DFT results

We ran HSE06 on PoO2 (space group Fm-3m) and found that its high-frequency dielectric constant ε∞ is 7.03, its optical refractive index is 2.65, its birefringence is 0.000, its sub-bandgap reflectance is 0.205 and its electronic polarisability is 6.46 Å³ per formula unit.